First-principles data

Formula, Space group, Method, Remark, Net moment [μB/formula unit]
Be3H4F2, "P1, triclinic", PBE0, -, 0.00
MgZrBi, "P4/nmm, tetragonal", r2SCAN+rVV10, -, 0.00
AgIn5O8, "F-43m, cubic", r2SCAN+rVV10, -, 0.00
Mg3Pd13Si2, P4/mmm, DFT-PBEsol, -, 0.00
alpha-sodium hexafluoroarsenate(V), -, DFT-r2SCAN, -, 0.00
MgGa5O8, P4332, DFT-r2SCAN, -, 0.00
ZrTa11Ge24, C222, DFT-r2SCAN, -, 0.00
Be12SiB6, "Cm, monoclinic", DFT-PBEsol, -, 0.00
Ba3CaIr2O8, "P-3m1, trigonal", DFT (LDA), -, 0.00
Fe2PdMn, P3m1, DFT-r2SCAN, not the ground state, 9.33
CsScI4, "I-4, tetragonal", r2SCAN+rVV10, -, 0.00
Gd4Lu3ScO12, "P-1, triclinic", DFT-HSE06, another spin order may be lower, 28.0
antifluorite dimagnesium plumbide, -, r2SCAN+rVV10, -, 0.00
YMn2Si2C, "P4/mmm, tetragonal", DFT-r2SCAN, -, 0.00
W2VS5Te, Cm, rVV10, another spin order may be lower, 0.53
AlTaP2N6, C2/c, DFT-r2SCAN, -, 0.00
LiEr3In4, "P4/mmm, tetragonal", r2SCAN+rVV10, 4f moments left out; the magnetic order is undecided, 0.37
Na3VF7, "P4/mbm, tetragonal", DFT-r2SCAN, another spin order may be lower, 1.00
Ni4TaNb3Sb4O24, "P2, monoclinic", r2SCAN+U, -, 0.00
LuAgSn, "P-62m, hexagonal", DFT-r2SCAN, -, 0.00
NiPtO2(OH)2, "Fdd2, orthorhombic", r2SCAN+U, -, 0.00
TlTm2SCl5, "P-1, triclinic", DFT-PBE, 4f moments left out, 0.00
LiFe2CuAs2, P4/nmm, DFT-r2SCAN, the magnetic order is undecided, 5.2
RuIr, P-6m2, DFT-r2SCAN, -, 0.00
Os3Ga2Ge3, "P-4n2, tetragonal", DFT-r2SCAN, -, 0.00
CuCr2O4 (cupric chromite), "Imma, orthorhombic", DFT-PBE, -, 0.00
AcGaN2, "Pmmn, orthorhombic", DFT-r2SCAN, -, 0.00
La3HfSb5, "P63/mcm, hexagonal", DFT-PBEsol, -, 0.00
Heusler Pd2HfGa, -, RPBE, -, 0.00
MoVS4, "P-6m2, hexagonal", r2SCAN+rVV10+SOC, -, 0.95
Na3NO4 (trisodium orthonitrate), "P-421c, tetragonal", DFT-r2SCAN, -, 0.00
Ag4CoNi3O8, "C2/m, monoclinic", PBE+U, another spin order may be lower, 0.88